Calculations on ScMgAuGa [F-43m] with r²SCAN yield an unscreened Drude plasma energy of 5.85 eV, a lowest plasmon excitation energy of 12.83 eV, a plasmonic quality factor −ε_1/ε_2 at 633 nm of 0.09, an α_s (opaque sample) of 38 %, a daylight transmittance of a 10 nm film of 30 % and a mean imaginary dielectric constant ε₂ due to interband transitions at wavelengths of 800 to 2500 nm of 29.
Calculations on WMo2Se4Te2 [P3m1] ([11-20] axis strained uniaxially by +2.4%) with HSE06+D3 yield a cell volume per atom of 22.6 Å3/atom.
With r²SCAN, we obtain for the (010) surface of LiMgInO3 [Imm2] (10.7 Å film) a theoretical smallest direct gap of 2.855 eV.
With r²SCAN, we obtain for the (0001) surface of SrCo2Al9 [P6/mmm] (top layer SrCo2Al3, then 6 Al) a WF of 4.05 eV.
With r²SCAN, we obtain for PtGaSi2 [P-3m1] a theoretical density of 7.54 g/cm³, an E_hull (compound itself excluded from the hull) of 29 meV/atom, a cohesive energy per atom of 4.86 eV atom⁻¹ and an electronic density of states at the Fermi level N(E_F) of 0.25 per eV per atom.
With r²SCAN+rVV10 shifted to the HSE06 gap, we obtain for CaHI2 [C2/m] a static refractive index n(0) of 1.86, a high-frequency dielectric constant ε_∞ of 3.47, a real part of the complex refractive index at 589 nm of 1.91, a static electronic birefringence of 0.042, a birefringence value (Δn) at λ = 589 nm of 0.047 and an Abbe's number of 26.
Calculations on ZnTe (sheared by +2.25% between the [001] and [110] axes) with LDA (remark: doubtful) yield a mean electronic dielectric constant ε_∞ of 9.170 and a static refractive index n(0) averaged over directions of 3.028. Measurements on unstrained ZnTe (F-43m) find an electronic permittivity of 7.3 (optical dielectric constant). Measurements on unstrained ZnTe (cubic (-43m), F-43m) find a refractive index of 2.91 (at 700 nm).
With r²SCAN, we obtain for HfS3 [P2_1/m] a CBM shift per unit temperature at 300 K excluding lattice expansion of 0.04 meV/K, a zero-point renormalization of the conduction band minimum at fixed lattice parameters of -10 meV and a fixed-lattice ΔE_CBM(300 K) of -1 meV.
Calculations on a WTe2/PtSeTe heterobilayer with HSE06 with r²SCAN's spin-orbit shift yield a theoretical band gap E_g of PtSeTe of 1.131 eV and a theoretical band gap E_g of WTe2 of 1.139 eV.
With r²SCAN+rVV10, we obtain for InSnSe [P-3m1] a nearest-neighbour bond length d(In–Se) of 2.70 angstrom and a shortest Sn–Sn bond length of 2.73 angstrom.
With HSE06 + SOC, we obtain for In0.3125Ga0.6875As0.375P0.625/AlxGa1−xAs (x = 0.4375), coherently strained to (001)-oriented In0.125Al0.875As a conduction band offset ΔE_c (positive if lower in In0.3125Ga0.6875As0.375P0.625) of 0.286 eV, a valence band offset ΔE_v (positive if lower in Al0.4375Ga0.5625As) of 0.0149 eV, a theoretical band gap E_g of In0.3125Ga0.6875As0.375P0.625 of 1.46 eV and a theoretical band gap E_g of Al0.4375Ga0.5625As of 1.76 eV.
With GFN1-xTB (tight binding), we obtain for hexagonal diamond Si [P63/mmc] (-3% biaxial strain in the (10-10) plane) a strain energy per atom of 22.52 meV/atom and an avg. in-plane stress (+ = tension) of -5.582 GPa.